At the DFT (r2SCAN) level, In2Al2AsP3 (space group Pc) shows a magnetic moment of 0.00 μB/formula unit. According to r2SCAN+D4, HfS4Se2Ti2 (space group No. 8) has a magnetic moment of 0.00 μB/formula unit. At the DFT-PBEsol level, tetragonal diiron boride shows a magnetic moment of 3.24 μB/formula unit. At the DFT (r2SCAN) level, AsNiSc (space group No. 189) shows a magnetic moment of 0.00 μB/formula unit. At the rev-vdW-DF2 level, titanium tritelluride (space group No. 63) shows a magnetic moment of 0.00 μB/formula unit. At the DFT (LDA) level, BaCo2Si (space group P63/mmc) (remark: another spin order may be lower) shows a magnetic moment of 1.10 μB/formula unit. At the r2SCAN+rVV10 level, As2Ge4Te7 (space group No. 166) shows a magnetic moment of 0.00 μB/formula unit. At the r2SCAN+rVV10 level, Br8CsGa2Hg (space group No. 148) shows a magnetic moment of 0.00 μB/formula unit.